{"formula": "CGe₁₃Si₂", "sg": "P3m1, #156", "xc": "DFT (r2SCAN)", "unit cell volume [Å³]": 337.7, "number of atoms in the cell": 16, "volume per atom [Å³]": 21.11}
{"formula": "CsNaO₂", "sg": "C2/c, #15", "xc": "DFT (PBEsol)", "unit cell volume [Å³]": 322.8, "number of formula units Z": 4}
{"formula": "BaCaPF", "sg": "P4/nmm, #129", "xc": "SevenNet-l3i5+D3(BJ) (machine-learned potential)", "conventional cell volume [Å³]": 203.2, "number of atoms in the cell": 8}
{"formula": "rock salt indium(II) telluride", "xc": "PBE+D3(BJ)", "cell volume V (Z = 4) [Å³]": 239.1}
{"formula": "Cd₂MnO₄", "sg": "Fmmm, #69", "xc": "DFT (LDA)", "unit-cell volume [Å³]": 307.3, "number of atoms in the cell": 28}
{"formula": "Ag₃AuSe₂", "sg": "R32, #155", "xc": "DFT (r2SCAN)", "volume of the unit cell (hexagonal axes) [Å³]": 401.3, "number of formula units Z": 3}
{"formula": "Cs2RbTaS2Se2", "sg": "Fmm2", "xc": "DFT (PBEsol)", "volume of the unit cell (32 atoms) [Å³]": 1162}
{"formula": "Ca₃SSe₂", "sg": "P6̄m2, #187", "xc": "PBE+D3", "unit cell volume (12 atoms) [Å³]": 300.6}
{"formula": "ZnMgSe2", "sg": "Pmc21", "xc": "DFT (PBEsol)", "cell volume V [Å³]": 194.2, "number of atoms in the cell": 8}
{"formula": "KNa₂Au₃P₂", "sg": "R3̄m, #166", "xc": "PET-MAD-S 1.6 (machine-learned potential)", "unit cell volume (hexagonal axes) [Å³]": 563.3, "number of formula units Z": 3, "volume per atom [Å³]": 23.47}
{"formula": "LuFeZn₄", "sg": "F4̄3m, #216", "xc": "hybrid DFT (HSE06)", "unit cell volume (Z = 4) [Å³]": 388.0}
{"formula": "PbLaAgSeTe₂", "sg": "Cmcm, #63", "xc": "PET-OMat-S (machine-learned potential)", "unit-cell volume [Å³]": 734.5, "number of formula units Z": 4}
{"formula": "TiCoSi", "sg": "P6̄2m, #189", "xc": "r2SCAN+rVV10", "volume of the conventional unit cell [Å³]": 113.7, "number of formula units Z": 3}
{"formula": "ordered Mg₀.₅Hg₀.₅Se", "sg": "R3m, #160", "xc": "DFT (PBEsol)", "cell volume V (hexagonal axes, 12 atoms) [Å³]": 330.5, "volume per atom [Å³]": 27.54}
{"formula": "CdHgSTe", "sg": "R3m, #160", "xc": "Stillinger-Weber (force field)", "unit cell volume (hexagonal axes) [Å³]": 349.4, "number of formula units Z": 3, "volume per atom [Å³]": 29.11}
{"formula": "ordered Ta₀.₂Nb₀.₈N", "sg": "P6̄m2, #187", "xc": "DFT (PBEsol)", "volume of the unit cell (10 atoms) [Å³]": 106.5}
{"formula": "La₂Pt₃In₃", "sg": "Amm2, #38", "xc": "DFT (PBEsol)", "unit cell volume [Å³]": 359.0, "number of formula units Z": 2}
{"formula": "UWN₄", "sg": "P4/mmm, #123", "xc": "DFT (r2SCAN)", "unit cell volume (Z = 1) [Å³]": 65.48}
{"formula": "MnFeGaO₄", "sg": "Imma, #74", "xc": "r2SCAN+U", "unit cell volume [Å³]": 306.6, "number of atoms in the cell": 28, "volume per atom [Å³]": 10.95}
{"formula": "In₂AlGaP₂As₂", "sg": "Cmm2, #35", "xc": "DFT (PBEsol)", "unit-cell volume [Å³]": 383.8, "number of atoms in the cell": 16, "volume per atom [Å³]": 23.99}
{"formula": "GaBP₂", "sg": "P3m1, #156", "xc": "DFT (PBEsol)", "cell volume (4 atoms) [Å³]": 62.24}
{"formula": "GeSiCSn", "sg": "R3m, #160", "xc": "r2SCAN+rVV10", "volume of the unit cell (hexagonal axes) [Å³]": 434.7, "number of formula units Z": 6}
{"formula": "RbSc₄Zr₂B₁₀O₂", "sg": "P6̄m2, #187", "xc": "DFT (r2SCAN)", "cell volume V [Å³]": 210.0, "number of formula units Z": 1, "volume per atom [Å³]": 11.05}
{"formula": "Ir6Zn3ZrAl2", "sg": "Immm", "xc": "PET-OMat-S (machine-learned potential)", "volume of the unit cell (Z = 2) [Å³]": 349.1}